First-principles data

Li<sub>2</sub>PtS<sub>2</sub> (space group Immm) | r²SCAN+rVV10 | unit cell volume (Z = 2) 179.9 Å³
LiTi2O4 (space group P2/m) | r²SCAN+U | volume of the unit cell (Z = 4) 300.4 Å³ | volume per atom 10.73 Å³
Pt2Al3 (space group P-3m1) | MACE-MPA-0 (machine-learned potential) | cell volume (5 atoms) 80.80 Å³
Na<sub>2</sub>Ga<sub>2</sub>GeS<sub>6</sub> (space group Fdd2) | revTPSS | volume of the conventional unit cell (Z = 8) 2116 Å³ | volume per atom 24.05 Å³
KIn<sub>2</sub>Cu<sub>3</sub>P<sub>2</sub> (space group R-3m) | DFT-PBEsol | cell volume V (hexagonal axes) 463.4 Å³ | number of atoms in the cell 24
Rb<sub>4</sub>Zn<sub>6</sub>Ga<sub>4</sub>SnSb<sub>12</sub> (space group I-43m) | DFT-r2SCAN | conventional cell volume 1541 Å³ | number of formula units Z 2
ZrTaNb<sub>6</sub> (space group Amm2) | DFT-HSE06 | unit cell volume (16 atoms) 294.8 Å³ | volume per atom 18.43 Å³
LaBiRuAlO<sub>6</sub> (space group R3) | DFT-r2SCAN | unit cell volume (hexagonal axes) 350.8 Å³ | number of formula units Z 3
ErPd₂Sn (space group Fm3̄m) | DFT-PBEsol | unit-cell volume 297.3 Å³ | number of atoms in the cell 16 | volume per atom 18.58 Å³
FeB-type ZrGe | DFT-r2SCAN | volume of the unit cell (8 atoms) 150.4 Å³ | volume per atom 18.80 Å³
Ni<sub>7</sub>Cd (space group Fm-3m) | DFT-r2SCAN (remark: doubtful) | unit cell volume 371.0 Å³ | number of atoms in the cell 32
Li2ZnTiO4 (space group P-6m2) | DFT-PBE | unit cell volume (8 atoms) 86.37 Å³ | volume per atom 10.80 Å³
PbTaP<sub>2</sub>Cl (space group Ima2) | DFT-PBEsol | conventional cell volume 446.8 Å³ | number of formula units Z 4 | volume per atom 22.34 Å³
NdTeCl (space group Pnma) | DFT-PBE | unit cell volume (Z = 4) 330.5 Å³
LiAgSnN2 (space group P-4m2) | SevenNet-l3i5 (machine-learned potential) | unit cell volume 72.47 Å³ | number of formula units Z 1
Ag2Cu2TiTe4 (space group I-42m) | DFT-PBEsol | conventional cell volume 458.2 Å³ | number of formula units Z 2 | volume per atom 25.46 Å³
AgCu8 (space group I4/mmm) | GFN1-xTB (tight binding) | volume of the unit cell 262.1 Å³ | number of formula units Z 2
Na3Ag2Br5 (space group I4/mmm) | r²SCAN+rVV10 | unit cell volume 492.6 Å³ | number of formula units Z 2
BiScO<sub>4</sub> (space group Cmmm) | DFT-HSE06 | volume of the unit cell 152.9 Å³ | number of formula units Z 2
rock-salt ZrN (space group Fm-3m) | rev-vdW-DF2 | unit cell volume 97.06 Å³ | number of atoms in the cell 8
Ti<sub>2</sub>WB<sub>2</sub> (space group Cmmm) | DFT-r2SCAN | volume of the conventional unit cell 115.3 Å³ | number of formula units Z 2
Pt<sub>4</sub>CuAl<sub>3</sub> (space group P2/m) | optB86b-vdW | unit-cell volume (8 atoms) 114.1 Å³
ZnRhIn<sub>2</sub> (space group P4/mmm) | r²SCAN+rVV10+SOC | unit cell volume 68.84 Å³ | number of atoms in the cell 4
Be3Zn3P4 (space group Pmm2) | DFT-PBEsol | volume of the conventional unit cell 155.4 Å³ | number of atoms in the cell 10
Pb<sub>5</sub>Zr<sub>2</sub>Ti<sub>3</sub>O<sub>15</sub> (space group Cmm2) | DFT-HSE06 | conventional cell volume 685.0 Å³ | number of atoms in the cell 50
Pb5S2I6 (space group C2/m) | optB88-vdW | unit-cell volume 951.9 Å³ | number of atoms in the cell 26 | volume per atom 36.61 Å³
wurtzite ZnO | BLYP | unit-cell volume (Z = 2) 50.69 Å³
Ta<sub>4</sub>CrFe<sub>3</sub> (space group P4/mmm) | DFT-r2SCAN | volume of the conventional unit cell 115.4 Å³ | number of atoms in the cell 8
ScNbCoRu (space group F-43m) | DFT-r2SCAN | volume of the unit cell 248.5 Å³ | number of formula units Z 4 | volume per atom 15.53 Å³
Cs<sub>3</sub>LaBi<sub>2</sub>Te<sub>6</sub> (space group C2/m) | r²SCAN+rVV10 | unit cell volume (Z = 2) 991.4 Å³ | volume per atom 41.31 Å³
Ag<sub>2</sub>CuGeSe<sub>4</sub> (space group I-42m) | r²SCAN+rVV10 | unit-cell volume (Z = 2) 376.2 Å³ | volume per atom 23.51 Å³
MnNi14Ga (space group Amm2) | DFT-r2SCAN | conventional cell volume 347.8 Å³ | number of atoms in the cell 32